Calculated properties

crystal  symmetry  functional  remark  result
Zr-Ir-Pd-Al compound ZrIrPdAl  F-43m  PET-MAD-S 1.6 (machine-learned potential)  -  cell volume V 259.9 Å³; number of atoms in the cell 16
C2H6Hg  P21/c  r²SCAN+D3(BJ)  -  cell volume V 191.3 Å³; number of atoms in the cell 18
La-In compound LaIn3  Pm-3m  vdW-DF2  -  cell volume V 123.4 Å³; number of atoms in the cell 4; volume per atom 30.86 Å³
rock-salt NaBr  Fm-3m  DFT (PBE)  -  cell volume V 220.0 Å³; number of formula units Z 4; volume per atom 27.50 Å³
Ag2CuSn  Pm  SevenNet-0 (machine-learned potential)  -  cell volume V (8 atoms) 142.6 Å³; volume per atom 17.82 Å³
potassium yttrium iodide KY2I7  Cmmm  r²SCAN+rVV10  -  cell volume V (20 atoms) 894.2 Å³; volume per atom 44.71 Å³
lanthanum tin iodide La2SnI2  R-3m  vdW-DF3-opt2  -  cell volume V (hexagonal axes, 15 atoms) 588.6 Å³
Fe2BaRbO3N  P-1  r2SCAN meta-GGA  -  cell volume V 265.0 Å³; number of formula units Z 2
barium strontium titanium oxide Ba2SrTi3O9  P3m1  DFT (PBE)  -  cell volume V 196.8 Å³; number of atoms in the cell 15; volume per atom 13.12 Å³
lead niobium oxide Pb3Nb2O8  C2  PET-OMat-S (machine-learned potential)  -  cell volume V (Z = 2) 456.4 Å³; volume per atom 17.55 Å³
V2Ti2C3N  R-3m  r2SCAN meta-GGA  -  cell volume V (hexagonal axes, Z = 3) 224.0 Å³
half-Heusler PdScSb  -  r2SCAN meta-GGA  -  cell volume V 255.1 Å³; number of atoms in the cell 12
SrPtWO6  P312  DFT-LDA  -  cell volume V (Z = 1) 122.0 Å³
Pb2Zn6Se4Te3S  Fmm2  PET-OMat-S (machine-learned potential)  -  cell volume V (64 atoms) 1847 Å³
Ca2Al2O5  Ima2  r2SCAN meta-GGA  -  cell volume V (Z = 4) 405.4 Å³
Hg-Al compound Hg2Al  P2_1/m  HISS  -  cell volume V 132.0 Å³; number of atoms in the cell 6; volume per atom 22.01 Å³
Cd-Au-Ag compound Cd3Au3Ag2  C2/m  DFT (PBEsol)  doubtful: two programs disagree under PBEsol  cell volume V 284.4 Å³; number of atoms in the cell 16
PtAg3  Pm-3m  EAM (force field)  -  cell volume V (4 atoms) 63.72 Å³; volume per atom 15.93 Å³
Zn3Be3Se5Te  P3m1  r2SCAN meta-GGA  -  cell volume V (12 atoms) 250.3 Å³
strontium chromium technetium oxide Sr2CrTcO6  P4/mmm  r2SCAN meta-GGA  -  cell volume V (Z = 1) 118.0 Å³
rock-salt copper(I) chloride  -  DFT (PBEsol)  -  cell volume V 126.9 Å³; number of atoms in the cell 8
cesium lithium antimonide CsLi2Sb  P6_3/mmc  r2SCAN meta-GGA  -  cell volume V (Z = 2) 260.1 Å³
hafnium palladium silicide HfPdSi  Pnma  DFT (PBEsol)  -  cell volume V 189.1 Å³; number of formula units Z 4
TaP  R3m  rSCAN  -  cell volume V (hexagonal axes) 191.0 Å³; number of atoms in the cell 12